compound, space group, case, functional, lowest optical phonon at the zone centre (negative if imaginary) [cm⁻¹], mean linear thermal expansion coefficient at 300 K [10⁻⁶/K], mean Grüneisen parameter at 300 K, heat capacity at constant pressure at 300 K [J/(mol K)], entropy at 298.15 K [J/(mol K)], observed
CoPtNiAl3, P4mm, -, GGA-PBEsol, 83.21, 11.80, 2.226, 138.96, 166.02, -
orthorhombic PbBr2, -, under 6 GPa, r²SCAN, 32.08, 14.18, 1.615, 74.76, 141.09, "PbBr2 (C23, Pnma) at ambient pressure: standard entropy 161.4 J/(mol K) (298 K); PbBr2 (Pnma) at ambient pressure: heat capacity 80.12 J/(mol K) (298 K)"